Computed values

FeIn<sub>2</sub>SiSe<sub>6</sub> (space group No. 81) by r2SCAN+rVV10 -> volume of the conventional unit cell (Z = 8) 2125 Å³
CdZn3S4 (space group P3m1) by DFT (PBEsol) -> unit cell volume 164.4 Å³, number of formula units Z 1, volume per atom 20.55 Å³
Ca<sub>26</sub>HgO<sub>27</sub> (space group No. 225) by r2SCAN0 -> volume of the conventional unit cell (Z = 4) 2948 Å³, volume per atom 13.65 Å³
SiTeS (space group No. 24) by PW91 -> cell volume (12 atoms) 353.1 Å³
PdNi<sub>2</sub>Ge<sub>4</sub> (space group No. 166) by r2SCAN+rVV10 -> cell volume (hexagonal axes, Z = 3) 315.5 Å³
Au<sub>4</sub>As<sub>4</sub>SeS<sub>3</sub> (space group No. 1) by r2SCAN+D3(BJ) -> unit cell volume 266.3 Å³, number of formula units Z 1
Zr3In (space group Pm-3m) by DFT (r2SCAN) -> cell volume V (4 atoms) 89.04 Å³, volume per atom 22.26 Å³
CuGaO<sub>2</sub> (space group No. 160) by DFT-LDA -> unit-cell volume (hexagonal axes) 138.2 Å³, number of atoms in the cell 12
Ba<sub>2</sub>HgSbBi (space group No. 36) by SevenNet-l3i5 (machine-learned potential) -> conventional cell volume (20 atoms) 818.1 Å³, volume per atom 40.90 Å³
Ga<sub>2</sub>SbI (space group No. 187) by rev-vdW-DF2 -> conventional cell volume (Z = 2) 272.4 Å³
zinc-blende CuCl by DFT (PBE) -> cell volume 160.1 Å³, number of atoms in the cell 8, volume per atom 20.01 Å³
Pb<sub>4</sub>MgS<sub>3</sub>Se<sub>2</sub> (space group No. 107) by DFT (r2SCAN) -> conventional cell volume 527.0 Å³, number of formula units Z 2, volume per atom 26.35 Å³
Ti<sub>7</sub>GaN<sub>2</sub> (space group No. 225) by hybrid DFT (HSE06) -> cell volume (Z = 4) 555.8 Å³
KLa<sub>2</sub>Se<sub>3</sub> (space group No. 164) by r2SCAN+rVV10 -> volume of the unit cell (Z = 1) 182.3 Å³
Cd<sub>2</sub>Mg<sub>4</sub>SOTe<sub>4</sub> (space group No. 5) by DFT (r2SCAN) -> unit cell volume 666.8 Å³, number of formula units Z 2
InBr<sub>3</sub> (space group No. 12) by revTPSS (remark: it relaxed far from the starting structure) -> unit cell volume (16 atoms) 646.1 Å³